Compound	Space group	lab value	Method	Result
NaGaPH	P3m1	-	DFT-r2SCAN	energy above hull 16 meV/atom; cohesive energy 2.86 eV/atom; density 3.00 g/cm³
MgGe<sub>2</sub>Te<sub>3</sub>	#71	-	r2SCAN+rVV10	energy above hull 61 meV/atom; cohesive energy 3.24 eV/atom; density 5.82 g/cm³; formation energy with spin-orbit coupling -0.320 eV/atom
Y<sub>3</sub>AlTe<sub>6</sub>	#36	-	r2SCAN+rVV10	energy above hull 42 meV/atom; cohesive energy 4.53 eV/atom; density 5.46 g/cm³; formation energy with spin-orbit coupling -1.344 eV/atom
In<sub>2</sub>Sn<sub>2</sub>O<sub>7</sub>	#227	-	DFT-r2SCAN	energy above hull 100 meV/atom; cohesive energy 4.60 eV/atom; density 7.17 g/cm³; formation energy with spin-orbit coupling -1.755 eV/atom
RaGdSi<sub>4</sub>N<sub>7</sub>	#186	-	DFT-r2SCAN	energy above hull 17 meV/atom; cohesive energy 5.83 eV/atom; density 6.11 g/cm³; formation energy with spin-orbit coupling -1.389 eV/atom
Mn23FeO32	P-1	-	r2SCAN+U	energy above hull 3 meV/atom; density 4.81 g/cm³
C19H16N4O	Cc	-	r2SCAN+rVV10	energy above hull 196 meV/atom; cohesive energy 5.19 eV/atom; density 1.35 g/cm³
CsCoIO<sub>6</sub>	#149	-	DFT-r2SCAN	energy above hull 31 meV/atom; cohesive energy 3.55 eV/atom; density 4.65 g/cm³; formation energy with spin-orbit coupling -0.903 eV/atom
BaMn<sub>2</sub>O<sub>4</sub>(O<sub>2</sub>)<sub>2</sub>	#70	density = 3.77 g/cm³	DFT-r2SCAN	energy above hull 161 meV/atom; cohesive energy 4.43 eV/atom; density 4.22 g/cm³
NbS<sub>2</sub>ICl	#2	-	r2SCAN+rVV10	energy above hull 6 meV/atom; cohesive energy 4.16 eV/atom; density 4.21 g/cm³; formation energy with spin-orbit coupling -1.021 eV/atom
KBa<sub>2</sub>V<sub>2</sub>F<sub>11</sub>	#12	-	r2SCAN+U	energy above hull 34 meV/atom; density 3.86 g/cm³
Ba<sub>12</sub>CaAg<sub>6</sub>	#204	-	DFT-r2SCAN	energy above hull 15 meV/atom; cohesive energy 2.46 eV/atom; density 4.33 g/cm³